{"compound": "Rb3Ce2PaTe6", "space_group": "C2/m", "method": "r²SCAN+rVV10", "μ_Ce [μ_B]": 1.15, "μ_Pa [μ_B]": 1.46}
{"compound": "YIn(BO3)2", "space_group": "R-3", "method": "DFT (r2SCAN)", "per-axis rms displacement of Y atoms from equilibrium at 298 K [angstrom]": 0.072, "per-axis rms displacement of In atoms from equilibrium at 298 K [angstrom]": 0.066, "per-axis rms displacement of B atoms from equilibrium at 298 K [angstrom]": 0.073, "per-axis rms displacement of O atoms from equilibrium at 298 K [angstrom]": 0.085}
{"compound": "Pd(AsF6)2", "space_group": "P-1", "system": "n-type conduction", "method": "HSE06 + SOC", "remark": "The electrons are so heavy that they may hop rather than move in bands, which the calculation assumes", "thermopower at 600 K for a doping level of 1e+18 cm⁻³ [μV K⁻¹]": -787, "thermopower at 600 K for a doping level of 1e+19 cm⁻³ [μV K⁻¹]": -588, "thermopower at 600 K for a doping level of 1e+20 cm⁻³ [μV K⁻¹]": -389, "thermopower at 600 K for a doping level of 1e+21 cm⁻³ [μV K⁻¹]": -185}
{"compound": "V5Pd", "space_group": "Cmmm", "system": "at 4.5 GPa", "method": "DFT (r2SCAN)", "maximum first-shell Pd–neighbour separation r_max [angstrom]": 2.978, "volumetric strain [%]": -2.119}
{"compound": "AgGa3", "space_group": "Pm-3m", "method": "r²SCAN+rVV10", "D_calc [g cm⁻³]": 7.59, "signed distance to the hull of all other phases (positive above) [meV atom⁻¹]": 144, "cohesive energy per atom [eV per atom]": 2.93, "DOS at the Fermi level [per eV per atom]": 0.41}
{"compound": "MoCoPt6", "space_group": "P4/mmm", "method": "DFT (r2SCAN)", "remark": "not the ground state; doubtful: it includes the strain energy of another functional's geometry", "ΔHf [eV per atom]": -0.21}
{"compound": "Hf4BC2", "space_group": "Cmcm", "method": "DFT (r2SCAN)", "CIE L*": 74, "CIELAB a*": -3, "yellowness (b*)": 8, "C*ab": 8}
{"compound": "monoclinic AlNbO4", "system": "(001) face, O termination above AlO, from the bulk band edges", "method": "hybrid DFT (HSE06)", "valence band maximum below the vacuum level [eV]": 7.98}
{"compound": "NiO", "space_group": "R-3m", "system": "+1.5% uniaxial strain along [1-100]", "method": "hybrid DFT (HSE06)", "remark": "doubtful", "electron band mass [m₀]": 0.98}
{"compound": "LuFe2GeC", "space_group": "Cmcm", "method": "DFT (r2SCAN)", "FM stabilisation energy against the most favourable competing order [meV per magnetic atom]": -165}
{"compound": "Ge2VO6", "space_group": "P42/mnm", "method": "r²SCAN+U", "net magnetic moment μ [Bohr magnetons per atom]": 0.00}
{"compound": "LaAuMgSb2", "space_group": "P3m1", "method": "DFT (PBEsol)", "remark": "without LO-TO splitting", "maximum zone-center phonon frequency (no LO-TO splitting) [1/cm]": 253}
{"compound": "FePt9Al2", "space_group": "P4/mmm", "method": "DFT (r2SCAN)", "electric field gradient Vzz at Fe [×10²¹ V/m²]": -0.89, "Fe quadrupolar asymmetry parameter ηQ": 0.24, "electric field gradient Vzz at Al [×10²¹ V/m²]": -0.03}
{"compound": "ordered YAgSe0.5S1.5", "space_group": "Cm", "method": "DFT (r2SCAN)", "remark": "signs depend on the cell's orientation", "ionic contribution to the Pockels coefficient r33 [pm/V]": 1.07, "ionic contribution to the Pockels coefficient r51 [pm/V]": 0.93, "ionic contribution to the Pockels coefficient r11 [pm/V]": 0.43, "ionic contribution to the Pockels coefficient r13 [pm/V]": 0.84, "ionic contribution to the Pockels coefficient r53 [pm/V]": -0.20, "ionic contribution to the Pockels coefficient r42 [pm/V]": -0.80}
{"compound": "Ac2MgNbO6", "space_group": "P21/c", "method": "DFT (r2SCAN)", "⟨μ_spin(Nb)⟩ including induced moments [μ_B]": 1}
{"compound": "NaLaAuAs", "space_group": "F-43m", "method": "DFT (PBEsol)", "Poisson's ratio νH in the Hill approximation": 0.321, "vL (polycrystal) [km s⁻¹]": 3.489, "transverse acoustic velocity vT in polycrystalline form [km s⁻¹]": 1.790, "elastic Debye temperature θD [K]": 209.2}